{"formula": "YSc4Pd5", "sg": "P4/mmm", "xc": "r2SCAN", "ε″ (interband, 0.5 eV)": 73, "ε″ (interband, 0.75 eV)": 21, "ε″ (interband, 1 eV)": 16, "ε″ (interband, 1.25 eV)": 17, "ε″ (interband, 1.5 eV)": 10, "ε″ (interband, 2 eV)": 5.6}
{"formula": "GeC", "sg": "#166", "xc": "WC", "volume [Å3/atom]": 12}
{"formula": "InAgCsF₆", "sg": "#74", "xc": "r2SCAN", "electron band mass [m₀]": 2.60}
{"formula": "Ga₂Cu₂ScY", "sg": "#164", "case": "3 GPa", "xc": "PBEsol", "volume [Å3/atom]": 17}
{"formula": "LaOSe", "sg": "#64", "xc": "r²SCAN with spin–orbit coupling", "remark": "The undoped crystal's own electrons and holes change the coefficient by 10 μV/K or more up to 10¹⁹ per cm³ at 900 K, and the second set's often at heavier doping and lower temperature too. Those values hang on the gap, and on giving electrons and holes the same relaxation time. r2SCAN usually makes a gap too narrow. HSE06 gives these bands a gap of 1.38 eV", "ratio of a-axis electrical conductivity to relaxation time at 600 K without doping [×10¹⁸ per Ω m s]": 6e-05, "ratio of a-axis electrical conductivity to relaxation time at 900 K without doping [×10¹⁸ per Ω m s]": 0.0014, "intrinsic electrical conductivity in the b direction divided by the relaxation time at 600 K [×10¹⁸ per Ω m s]": 0.0060, "intrinsic electrical conductivity in the b direction divided by the relaxation time at 900 K [×10¹⁸ per Ω m s]": 0.18, "undoped electrical conductivity over relaxation time along the c axis at 600 K [×10¹⁸ per Ω m s]": 0.0061, "undoped electrical conductivity over relaxation time along the c axis at 900 K [×10¹⁸ per Ω m s]": 0.18}
{"formula": "Mn₃Sc₅Ca", "sg": "#2", "xc": "r2SCAN", "maximum on-site magnetic moment [μ_B]": 3.71, "μ_0M_s [T]": 0.00, "absolute spin polarisation at the Fermi level [%]": 0.00, "energy gain of the FM state over the most stable alternative spin configuration [meV per magnetic atom]": -103}
{"formula": "Ga₅AgSe₄S₄", "sg": "#111", "xc": "r²SCAN with spin–orbit coupling", "spin-splitting energy ΔE (VB) [meV]": 0.00, "conduction band spin-splitting energy [meV]": 0.00, "spin-splitting coefficient α_CB [eV Å]": 0.05}
{"formula": "KCsCl₆", "sg": "#10", "xc": "r²SCAN+rVV10", "energy above the convex hull [meV per atom]": 25, "cohesive energy [eV atom⁻¹]": 2.48, "mass density [g/cm^3]": 2.81}
{"formula": "Y2Sc5InN8", "sg": "P4/mmm", "case": "neutral In-on-Sc antisite (site 2 of 2), 32-atom cell", "xc": "r2SCAN", "mean outward NN displacement Δr around the defect [angstrom]": 0.060, "maximum host-atom displacement [angstrom]": 0.070}
{"formula": "SnIn₆Ca₂", "sg": "#164", "xc": "r2SCAN", "width of the hyperbolic frequency range [eV]": 0.00, "mean imaginary dielectric constant ε₂ due to interband transitions at wavelengths of 800 to 2500 nm": 59}
{"formula": "C₁₆H₄F₆P₂Se₂", "sg": "#2", "xc": "LDA", "electron band mass [m₀]": 4.23}
{"formula": "Ca3Ni4Sn2", "sg": "C2/m", "case": "119Sn Mössbauer spectrum", "xc": "r2SCAN", "Sn Mössbauer isomer shift with respect to CaSnO₃ or SnO₂ [mm/s]": 1.63, "Mössbauer quadrupole splitting of tin [mm/s]": -1.43, "Sn-site V_zz [×10²¹ V/m²]": 17.0, "Sn quadrupolar asymmetry parameter η_Q": 0.24}